Computed values

Task: estimate the PET-OMat-S (machine-learned potential) result for Ti₃Si₄C₇ [R3m].
Answer: unit cell volume (hexagonal axes, 42 atoms) 490.6 Å³

Task: estimate the r²SCAN+U result for Y₂NiPdO₆ [C2/m].
Answer: cell volume V 229.4 Å³ and number of formula units Z 2

Q: What does MACE-MPA-0+D3(BJ) (machine-learned potential) give for RbNbWO₆ [Imma]?
A: The cell volume (Z = 4) is 570.1 Å³.

Q: What does r²SCAN give for Ni₂SSe [P4̄m2]?
A: The volume of the conventional unit cell is 67.98 Å³ and the number of formula units Z is 1.

Q: What does r²SCAN+rVV10 give for C₃H₆KO₇P [P2₁2₁2₁]?
A: The volume of the unit cell (Z = 4) is 766.1 Å³ and the volume per atom is 10.64 Å³.

Task: estimate the PBE+D3(BJ) result for CdHgS₂ [R3m].
Answer: unit cell volume (hexagonal axes) 306.0 Å³ and number of atoms in the cell 12

Task: estimate the r²SCAN+rVV10 result for Cu2Ga2TeSe3 [C2].
Answer: volume of the conventional unit cell 365.4 Å³ and number of formula units Z 2

Q: What does rVV10 give for Y₂In₂Se₅S [Cm]?
A: The cell volume V (20 atoms) is 578.6 Å³.

Task: estimate the r²SCAN result for BaSrCa₃ [Cmcm].
Answer: volume of the unit cell (20 atoms) 992.8 Å³

Q: What does r²SCAN give for YAgSnSb [P4/nmm]?
A: The cell volume V (8 atoms) is 194.6 Å³.

Task: estimate the r²SCAN+rVV10 result for Ag14Mg2Te9 [P-1].
Answer: cell volume V (25 atoms) 634.8 Å³

Q: What does vdW-DF give for Sr2AgMg [Amm2]?
A: The cell volume V (Z = 2) is 290.6 Å³.

Task: estimate the PET-OMat-S (machine-learned potential) result for PtNiCuAl3 [P4mm].
Answer: unit cell volume 80.19 Å³ and number of atoms in the cell 6

Task: estimate the MACE-MPA-0 (machine-learned potential) result for InGa₄Sb₅ [R3m].
Answer: unit cell volume (hexagonal axes) 931.7 Å³ and number of formula units Z 3

Task: estimate the optB88-vdW result for Ba₂ZrSnN₄ [I4̄].
Answer: cell volume V 317.6 Å³, number of atoms in the cell 16 and volume per atom 19.85 Å³

Task: estimate the r²SCAN+SOC result for ScTiB₄ [Immm].
Answer: unit cell volume 110.9 Å³, number of atoms in the cell 12 and volume per atom 9.240 Å³

Task: estimate the MACE-MPA-0 (machine-learned potential) result for MoCrC₂ [P3̄m1].
Answer: cell volume V (4 atoms) 37.94 Å³

Q: What does r²SCAN+D4 give for rhombohedral Bi [R-3m]?
A: The unit cell volume (hexagonal axes) is 215.6 Å³ and the number of atoms in the cell is 6.

Q: What does r²SCAN give for Sc₂InS [R3̄m]?
A: The unit cell volume (hexagonal axes, 12 atoms) is 250.6 Å³ and the volume per atom is 20.88 Å³.

Task: estimate the WC result for HfZrO₄ [Cmmm].
Answer: unit-cell volume (12 atoms) 151.1 Å³

Q: What does GGA-PBEsol give for CoPd [Cmmm]?
A: The unit cell volume is 202.5 Å³ and the number of formula units Z is 8.

Task: estimate the optB88-vdW result for MnNiSe2 [R-3m] (remark: doubtful).
Answer: unit-cell volume (hexagonal axes, 12 atoms) 209.3 Å³

Q: What does MS-PBEl give for Zr₂Se [P6₃/mmc]?
A: The unit cell volume is 131.3 Å³ and the number of atoms in the cell is 6.

Task: estimate the PET-OMat-S (machine-learned potential) result for Lu3MoO [R-3c].
Answer: volume of the conventional unit cell (hexagonal axes, Z = 6) 609.0 Å³

Q: What does GGA-PBE give for MgSiNi₃ [Pm3̄m]?
A: The volume of the unit cell (Z = 1) is 75.79 Å³.

Q: What does r²SCAN give for Sr3Cu3ZnH [R3m]?
A: The unit cell volume (hexagonal axes, Z = 3) is 570.2 Å³.

Q: What does GGA-PBEsol give for Na₂CdPb [F4̄3m]?
A: The volume of the unit cell is 394.3 Å³ and the number of formula units Z is 4.

Q: What does GGA-PBEsol give for Ag₂AuZn₃ [R3̄m]?
A: The unit cell volume (hexagonal axes, Z = 3) is 279.9 Å³.

Q: What does GGA-PBEsol give for Ga₄PAs₃ [Pc]?
A: The cell volume V is 351.8 Å³ and the number of formula units Z is 2.

Task: estimate the GGA-PBE result for NaTlTe₂ [I4̄2d].
Answer: cell volume 664.8 Å³ and number of atoms in the cell 16

Q: What does MS2 give for Hg₄Se₃S [Amm2]?
A: The cell volume is 478.7 Å³, the number of formula units Z is 2 and the volume per atom is 29.92 Å³.

Task: estimate the r²SCAN+U+rVV10 result for HgMnF₅ [C2/c].
Answer: cell volume 388.6 Å³ and number of atoms in the cell 28